At the r2SCAN meta-GGA level, ScNiGaN [P4/nmm] (remark: metallic, and in good metals electrons carry most of the heat) shows a bulk over shear modulus of 2.50, a longitudinal sound speed of 6.20 km/s, a transverse sound speed of 3.17 km/s, a mean sound speed of 3.55 km/s, a Debye temperature of 450 K and a minimum lattice thermal conductivity of 1.3 W/(m K).
According to r2SCAN meta-GGA, rutile MgF₂ has a bulk over shear modulus of 1.91, a longitudinal sound speed of 7.49 km/s, a transverse sound speed of 4.16 km/s, a mean sound speed of 4.64 km/s, a Debye temperature of 624 K and a minimum lattice thermal conductivity of 1.8 W/(m K). When it is measured, the longitudinal speed of sound is 7.4 km/s (rutile, polycrystal), the transverse speed of sound is 4.164 km/s (rutile, polycrystal, 298 K, ultrasonic pulse) and the Debye temperature is 602 K (rutile type, derived from elastic constants).
According to r2SCAN meta-GGA, tetragonal PtBaGeSi₂ [I4mm] (remark: metallic, and in good metals electrons carry most of the heat) has a bulk over shear modulus of 1.66, a longitudinal sound speed of 4.60 km/s, a transverse sound speed of 2.66 km/s, a mean sound speed of 2.95 km/s, a Debye temperature of 321 K and a minimum lattice thermal conductivity of 0.74 W/(m K).
At the r2SCAN meta-GGA level, tetragonal Ag₅Ti₂ [I4/mmm] (remark: metallic, and in good metals electrons carry most of the heat) shows a bulk over shear modulus of 2.84, a longitudinal sound speed of 4.30 km/s, a transverse sound speed of 2.10 km/s, a mean sound speed of 2.36 km/s, a Debye temperature of 273 K and a minimum lattice thermal conductivity of 0.71 W/(m K).
According to r2SCAN meta-GGA, Sr2Mg5Si3 [P4mm] (remark: metallic, and in good metals electrons carry most of the heat) has a bulk over shear modulus of 1.25, a longitudinal sound speed of 6.13 km/s, a transverse sound speed of 3.81 km/s, a mean sound speed of 4.20 km/s, a Debye temperature of 434 K and a minimum lattice thermal conductivity of 0.92 W/(m K).
According to r2SCAN meta-GGA, monoclinic AlNdBa₂O₅ [P2₁] has a bulk over shear modulus of 1.65, a longitudinal sound speed of 4.58 km/s, a transverse sound speed of 2.65 km/s, a mean sound speed of 2.94 km/s, a Debye temperature of 342 K and a minimum lattice thermal conductivity of 0.84 W/(m K).
At the r2SCAN meta-GGA level, orthorhombic KSr₄B₃O₉ [Ama2] shows a bulk over shear modulus of 1.91, a longitudinal sound speed of 5.89 km/s, a transverse sound speed of 3.27 km/s, a mean sound speed of 3.64 km/s, a Debye temperature of 456 K and a minimum lattice thermal conductivity of 1.2 W/(m K).
According to r2SCAN meta-GGA, tetragonal ULi₄O₅ [I4/m] has a bulk over shear modulus of 1.58, a longitudinal sound speed of 5.29 km/s, a transverse sound speed of 3.10 km/s, a mean sound speed of 3.43 km/s, a Debye temperature of 476 K and a minimum lattice thermal conductivity of 1.4 W/(m K).
At the r2SCAN meta-GGA level, cubic Sn₄Ni₄Sr₃ [I4̄3m] (remark: metallic, and in good metals electrons carry most of the heat) shows a bulk over shear modulus of 1.97, a longitudinal sound speed of 4.25 km/s, a transverse sound speed of 2.34 km/s, a mean sound speed of 2.61 km/s, a Debye temperature of 275 K and a minimum lattice thermal conductivity of 0.63 W/(m K).
At the r2SCAN meta-GGA level, orthorhombic Bi₃Nb₁₂Sb [Pmmm] (remark: metallic, and in good metals electrons carry most of the heat) shows a bulk over shear modulus of 2.29, a longitudinal sound speed of 5.16 km/s, a transverse sound speed of 2.71 km/s, a mean sound speed of 3.03 km/s, a Debye temperature of 338 K and a minimum lattice thermal conductivity of 0.83 W/(m K).
At the r2SCAN meta-GGA level, zeolite ABW-type LiZnAsO₄·H₂O shows a bulk over shear modulus of 1.71, a longitudinal sound speed of 4.40 km/s, a transverse sound speed of 2.52 km/s, a mean sound speed of 2.80 km/s, a Debye temperature of 369 K and a minimum lattice thermal conductivity of 1.0 W/(m K).
According to r2SCAN meta-GGA, monoclinic Ti₂Sr₅N₆ [C2/c] has a bulk over shear modulus of 2.35, a longitudinal sound speed of 5.15 km/s, a transverse sound speed of 2.68 km/s, a mean sound speed of 3.00 km/s, a Debye temperature of 338 K and a minimum lattice thermal conductivity of 0.84 W/(m K).
At the r2SCAN+U level, triclinic CoLa₂O₅ [P1] shows a bulk over shear modulus of 2.17, a longitudinal sound speed of 5.13 km/s, a transverse sound speed of 2.74 km/s, a mean sound speed of 3.06 km/s, a Debye temperature of 367 K and a minimum lattice thermal conductivity of 0.96 W/(m K).
At the r2SCAN+U level, monoclinic CoCa₂SbO₆ [P2₁/m] shows a bulk over shear modulus of 1.94, a longitudinal sound speed of 7.35 km/s, a transverse sound speed of 4.06 km/s, a mean sound speed of 4.52 km/s, a Debye temperature of 595 K and a minimum lattice thermal conductivity of 1.7 W/(m K).
At the r2SCAN meta-GGA level, tetragonal CuPdTa₃ [I4mm] (remark: metallic, and in good metals electrons carry most of the heat) shows a bulk over shear modulus of 2.67, a longitudinal sound speed of 4.60 km/s, a transverse sound speed of 2.30 km/s, a mean sound speed of 2.58 km/s, a Debye temperature of 304 K and a minimum lattice thermal conductivity of 0.80 W/(m K).
According to r2SCAN meta-GGA, tetragonal ZnNi₆Mo [P4/mmm] (remark: metallic, and in good metals electrons carry most of the heat) has a bulk over shear modulus of 2.10, a longitudinal sound speed of 6.19 km/s, a transverse sound speed of 3.34 km/s, a mean sound speed of 3.73 km/s, a Debye temperature of 496 K and a minimum lattice thermal conductivity of 1.4 W/(m K).
At the r2SCAN meta-GGA level, tetragonal Ru₂LuSi₂ [I4/mmm] (remark: metallic, and in good metals electrons carry most of the heat) shows a bulk over shear modulus of 2.03, a longitudinal sound speed of 5.63 km/s, a transverse sound speed of 3.07 km/s, a mean sound speed of 3.42 km/s, a Debye temperature of 404 K and a minimum lattice thermal conductivity of 1.0 W/(m K).
At the r2SCAN meta-GGA level, Mg2PtGe [P63/mmc] (remark: metallic, and in good metals electrons carry most of the heat) shows a bulk over shear modulus of 1.80, a longitudinal sound speed of 4.82 km/s, a transverse sound speed of 2.73 km/s, a mean sound speed of 3.03 km/s, a Debye temperature of 347 K and a minimum lattice thermal conductivity of 0.84 W/(m K).
According to r2SCAN+U, orthorhombic Mn₂ErO₅ [Pbam] has a bulk over shear modulus of 1.93, a longitudinal sound speed of 6.66 km/s, a transverse sound speed of 3.68 km/s, a mean sound speed of 4.10 km/s, a Debye temperature of 554 K and a minimum lattice thermal conductivity of 1.6 W/(m K).
According to r2SCAN meta-GGA, monoclinic Bi₂SnPd₈ [C2/m] (remark: metallic, and in good metals electrons carry most of the heat) has a bulk over shear modulus of 4.80, a longitudinal sound speed of 3.72 km/s, a transverse sound speed of 1.50 km/s, a mean sound speed of 1.70 km/s, a Debye temperature of 195 K and a minimum lattice thermal conductivity of 0.56 W/(m K).
At the r2SCAN+rVV10 level, monoclinic RhF₄ [P2₁/c] shows a bulk over shear modulus of 1.76, a longitudinal sound speed of 3.69 km/s, a transverse sound speed of 2.10 km/s, a mean sound speed of 2.34 km/s, a Debye temperature of 304 K and a minimum lattice thermal conductivity of 0.84 W/(m K).
According to r2SCAN+U, tetragonal MnOF [P4₁2₁2] has a bulk over shear modulus of 2.50, a longitudinal sound speed of 7.50 km/s, a transverse sound speed of 3.83 km/s, a mean sound speed of 4.29 km/s, a Debye temperature of 578 K and a minimum lattice thermal conductivity of 1.7 W/(m K).
At the r2SCAN meta-GGA level, orthorhombic IrTiSc [Pnma] (remark: metallic, and in good metals electrons carry most of the heat) shows a bulk over shear modulus of 3.60, a longitudinal sound speed of 4.66 km/s, a transverse sound speed of 2.10 km/s, a mean sound speed of 2.36 km/s, a Debye temperature of 268 K and a minimum lattice thermal conductivity of 0.71 W/(m K).
At the r2SCAN meta-GGA level, tetragonal Sn₂ZnNi₉ [P4/mmm] (remark: metallic, and in good metals electrons carry most of the heat) shows a bulk over shear modulus of 2.23, a longitudinal sound speed of 5.60 km/s, a transverse sound speed of 2.97 km/s, a mean sound speed of 3.32 km/s, a Debye temperature of 431 K and a minimum lattice thermal conductivity of 1.2 W/(m K).